DFT results

When ordered PbS0.5Se0.5 (#166) is calculated with DFT-PBEsol, the unit cell volume (hexagonal axes, 12 atoms) is 323.5 Å³. When GaH6K3 (#225) is calculated with hybrid DFT (HSE06), the unit cell volume is 624.1 Å³ and the number of atoms in the cell is 40. When InNOZn (#156) is calculated with DFT (r2SCAN), the unit cell volume is 55.60 Å³, the number of formula units Z is 1 and the volume per atom is 13.90 Å³. When FeCuC (P-1) is calculated with DFT (r2SCAN), the unit cell volume is 795.6 Å³ and the number of formula units Z is 24. We ran HSEsol on K2ZnSb2Te5 (P21/m) and found that its unit cell volume is 695.2 Å³, its number of formula units Z is 2 and its volume per atom is 34.76 Å³. When CGe3Ta (#221) is calculated with HISS, the unit cell volume is 74.18 Å³, the number of formula units Z is 1 and the volume per atom is 14.84 Å³. When Zn5SSe4 (I-4m2) is calculated with PET-MAD-S 1.6 (machine-learned potential), the unit cell volume is 441.6 Å³ and the number of formula units Z is 2. When Sc2Zn3Si (Fmmm) is calculated with DFT (r2SCAN), the unit cell volume is 804.0 Å³ and the number of atoms in the cell is 48.